With r²SCAN, we obtain for rock-salt lanthanum monosulfide (space group Fm-3m, #225) a temperature coefficient of resistivity at 300 K of 0.36 % per K, a ρ(77 K) of 3.0 uOhm cm, a ρ_wire (8 nm, 300 K, best of three axes) of 29 uOhm cm, a 300 K current-weighted mean free path of conduction electrons of 6.9 nm, a transport relaxation time τ_tr (Drude model, 300 K) of 8.4 fs and an electronic thermal conductivity from the Wiedemann–Franz law at 300 K of 43 W/m-K.
Calculations on Nb5N6 (space group P63/mcm) with r²SCAN yield a temperature coefficient of resistivity at 300 K of 0.42 % per K, a ρ(77 K) of 17 uOhm cm, a ρ_wire (8 nm, 300 K, best of three axes) of 150 uOhm cm, a 300 K current-weighted mean free path of conduction electrons of 1.4 nm, a transport relaxation time τ_tr (Drude model, 300 K) of 4.0 fs and an electronic thermal conductivity from the Wiedemann–Franz law at 300 K of 4.7 W/m-K.
With r²SCAN, we obtain for CoIn3 (space group P42/mnm, #136) a temperature coefficient of resistivity at 300 K of 0.35 % per K, a ρ(77 K) of 8.5 uOhm cm, a ρ_wire (8 nm, 300 K, best of three axes) of 88 uOhm cm, a 300 K current-weighted mean free path of conduction electrons of 11 nm, a transport relaxation time τ_tr (Drude model, 300 K) of 22 fs and an electronic thermal conductivity from the Wiedemann–Franz law at 300 K of 17 W/m-K.
With PBEsol + SOC, we obtain for LaIrP (space group I41md, #109) a temperature coefficient of resistivity at 300 K of 0.35 % per K, a ρ(77 K) of 24 uOhm cm, a ρ_wire (8 nm, 300 K, best of three axes) of 140 uOhm cm, a 300 K current-weighted mean free path of conduction electrons of 1.8 nm, a transport relaxation time τ_tr (Drude model, 300 K) of 4.6 fs and an electronic thermal conductivity from the Wiedemann–Franz law at 300 K of 5.6 W/m-K.
With r²SCAN, we obtain for scandium monotelluride (space group P63/mmc, #194) a temperature coefficient of resistivity at 300 K of 0.36 % per K, a ρ(77 K) of 14 uOhm cm, a ρ_wire (8 nm, 300 K, best of three axes) of 92 uOhm cm, a 300 K current-weighted mean free path of conduction electrons of 4.2 nm, a transport relaxation time τ_tr (Drude model, 300 K) of 11 fs and an electronic thermal conductivity from the Wiedemann–Franz law at 300 K of 9.0 W/m-K.
With r²SCAN, we obtain for Zr5Al2C3 (space group R-3m, #166) a temperature coefficient of resistivity at 300 K of 0.38 % per K, a ρ(77 K) of 4.7 uOhm cm, a ρ_wire (8 nm, 300 K, best of three axes) of 32 uOhm cm, a 300 K current-weighted mean free path of conduction electrons of 7.9 nm, a transport relaxation time τ_tr (Drude model, 300 K) of 13 fs and an electronic thermal conductivity from the Wiedemann–Franz law at 300 K of 25 W/m-K.
With PBEsol + SOC, we obtain for NiAs-type PtSn (space group P63/mmc, #194) a temperature coefficient of resistivity at 300 K of 0.34 % per K, a ρ(77 K) of 1.8 uOhm cm, a ρ_wire (8 nm, 300 K, best of three axes) of 17 uOhm cm, a 300 K current-weighted mean free path of conduction electrons of 13 nm, a transport relaxation time τ_tr (Drude model, 300 K) of 12 fs and an electronic thermal conductivity from the Wiedemann–Franz law at 300 K of 84 W/m-K.
Calculations on HfAu (space group P4/nmm, #129) with r²SCAN yield a temperature coefficient of resistivity at 300 K of 0.35 % per K, a ρ(77 K) of 3.1 uOhm cm, a ρ_wire (8 nm, 300 K, best of three axes) of 28 uOhm cm, a 300 K current-weighted mean free path of conduction electrons of 9.6 nm, a transport relaxation time τ_tr (Drude model, 300 K) of 15 fs and an electronic thermal conductivity from the Wiedemann–Franz law at 300 K of 46 W/m-K.
With PBEsol + SOC, we obtain for TaRu3 (space group P-6m2, #187) a temperature coefficient of resistivity at 300 K of 0.36 % per K, a ρ(77 K) of 3.1 uOhm cm, a ρ_wire (8 nm, 300 K, best of three axes) of 22 uOhm cm, a 300 K current-weighted mean free path of conduction electrons of 4.3 nm, a transport relaxation time τ_tr (Drude model, 300 K) of 6.6 fs and an electronic thermal conductivity from the Wiedemann–Franz law at 300 K of 36 W/m-K.
With r²SCAN, we obtain for Cu2Al3 (space group P-3m1) a temperature coefficient of resistivity at 300 K of 0.39 % per K, a ρ(77 K) of 0.79 uOhm cm, a ρ_wire (8 nm, 300 K, best of three axes) of 24 uOhm cm, a 300 K current-weighted mean free path of conduction electrons of 22 nm, a transport relaxation time τ_tr (Drude model, 300 K) of 19 fs and an electronic thermal conductivity from the Wiedemann–Franz law at 300 K of 110 W/m-K.
Calculations on LaAuGe (space group P63mc, #186) with r²SCAN yield a temperature coefficient of resistivity at 300 K of 0.35 % per K, a ρ(77 K) of 22 uOhm cm, a ρ_wire (8 nm, 300 K, best of three axes) of 170 uOhm cm, a 300 K current-weighted mean free path of conduction electrons of 16 nm, a transport relaxation time τ_tr (Drude model, 300 K) of 19 fs and an electronic thermal conductivity from the Wiedemann–Franz law at 300 K of 6.7 W/m-K.
With PBEsol + SOC, we obtain for ordered W0.75Mo0.25 (space group Immm, #71) a temperature coefficient of resistivity at 300 K of 0.37 % per K, a ρ(77 K) of 0.73 uOhm cm, a ρ_wire (8 nm, 300 K, best of three axes) of 16 uOhm cm, a 300 K current-weighted mean free path of conduction electrons of 16 nm, a transport relaxation time τ_tr (Drude model, 300 K) of 17 fs and an electronic thermal conductivity from the Wiedemann–Franz law at 300 K of 130 W/m-K.
With r²SCAN, we obtain for KCu2Se2 (space group I4/mmm, #139) a temperature coefficient of resistivity at 300 K of 0.35 % per K, a ρ(77 K) of 9.1 uOhm cm, a ρ_wire (8 nm, 300 K, best of three axes) of 49 uOhm cm, a 300 K current-weighted mean free path of conduction electrons of 5.4 nm, a transport relaxation time τ_tr (Drude model, 300 K) of 15 fs and an electronic thermal conductivity from the Wiedemann–Franz law at 300 K of 16 W/m-K.
With PBEsol + SOC, we obtain for Li2AgSn2 (space group I41/amd) a temperature coefficient of resistivity at 300 K of 0.36 % per K, a ρ(77 K) of 3.0 uOhm cm, a ρ_wire (8 nm, 300 K, best of three axes) of 39 uOhm cm, a 300 K current-weighted mean free path of conduction electrons of 14 nm, a transport relaxation time τ_tr (Drude model, 300 K) of 15 fs and an electronic thermal conductivity from the Wiedemann–Franz law at 300 K of 43 W/m-K.
With r²SCAN, we obtain for CsCl-type YRh a temperature coefficient of resistivity at 300 K of 0.35 % per K, a ρ(77 K) of 1.1 uOhm cm, a 300 K current-weighted mean free path of conduction electrons of 28 nm, a transport relaxation time τ_tr (Drude model, 300 K) of 39 fs, an electronic thermal conductivity from the Wiedemann–Franz law at 300 K of 120 W/m-K and a plasma frequency ω_p of 4.6 eV.